First-principles data

formula	space group	method	remark	formation energy [eV per atom]
Li4SrAs2	R-3m	DFT (r2SCAN)	-	-1.02
tetragonal Pd4Cd3Al	I4/mmm	vdW-DF-cx	-	-0.51
orthorhombic GdNi2Ga	Pmma	r2SCAN+rVV10	-	-0.53
Rb3Ag(PO4)2	P-1	DFT (r2SCAN)	-	-2.03
WPt2Cu	P4/mmm	hybrid DFT (HSE06)	doubtful: it includes the strain energy of another functional's geometry	-0.31
monoclinic Rb3GeSe3	C2/m	r2SCAN+rVV10	-	-1.17
triclinic C24H35I2NO5	P1	r2SCAN+rVV10	-	-0.22
tetragonal ordered Mg0.25Cd0.25Zn0.5S	I-4	DFT (r2SCAN)	-	-1.09